Calculated properties

HSE06 run on CeCs2Fe2O6 [R-3m] finished: calculated smallest direct band-gap energy E_g,dir = 2.71 eV
r²SCAN run on Co2ScSn2 [Pmmn] finished: V_zz(Sc) = 2.37 ×10²¹ V/m², (V_xx − V_yy)/V_zz at the Sc site = 0.66, Sc quadrupolar coupling magnitude = 12.6 MHz, Sc NQR frequency ν_NQR (highest line) = 2.58 MHz
r²SCAN run on CdMgO2 [Cm] finished: electron effective mass m_n* (density of states) = 0.27 m_0, conduction-band effective DOS at 300 K = 3.6e+18 per cm³, splitting between the lowest and second-lowest conduction bands = 3.97 eV, m_h* = 2.1 m_0, density-of-states mass m_d* for holes = 5.4 m_0, effective density of states for holes at T = 300 K = 3.2e+20 per cm³
r²SCAN run on Co5FeS8 [F-43m], absolute temperature 300 K finished: ω at 50% κ_ph accumulation = 73 cm^-1, ω at 90% κ_ph accumulation = 181 cm^-1
r2SCAN+U run on Mg2NiO3 [C2/m] finished: root-mean-square displacement of Mg along one axis at 298 K = 0.063 Å, root-mean-square displacement of Ni along one axis at 298 K = 0.059 Å, root-mean-square displacement of O along one axis at 298 K = 0.064 Å
r2SCAN+rVV10 run on Eu3NSb [Pm-3m] finished: average volume per atom = 24.7 Å³/atom
r2SCAN+rVV10 run on Ba2Bi2Sr [Cmc2_1] finished: ΔE(VB1–VB2) = 0.00 eV
r²SCAN run on BaAg2Nb2O7 [Imm2] finished: bandgap pressure coefficient α_P = 9.6 meV/GPa, calculated band gap volume deformation potential = -1.11 eV, calculated direct band gap deformation potential ∂E_g,dir/∂ln V = -1.11 eV, bulk modulus = 115 GPa